compound; symmetry; theory; result
SrCuZn3; Cmcm; GGA-PBEsol; unit cell volume (Z = 4) 378.7 Å³
WSSe; #164; GFN1-xTB (tight binding); "cell volume 107.7 Å³; number of formula units Z 2"
BaSnO3; #63; r²SCAN; unit cell volume (Z = 12) 880.9 Å³
CaFe4Al8; I4/mmm; r²SCAN; "cell volume V 385.8 Å³; number of atoms in the cell 26"
YInSe3; R3m; r2SCAN+D3(BJ); unit cell volume (hexagonal axes, Z = 3) 429.3 Å³
B2 NbRu; Pm-3m; AM05; volume of the unit cell (Z = 1) 30.87 Å³
InGa2As3; Cmc21; GGA-PBEsol; "volume of the unit cell (Z = 4) 584.5 Å³; volume per atom 24.35 Å³"
FeHf2ZrN5; #12; r²SCAN; conventional cell volume (36 atoms) 457.9 Å³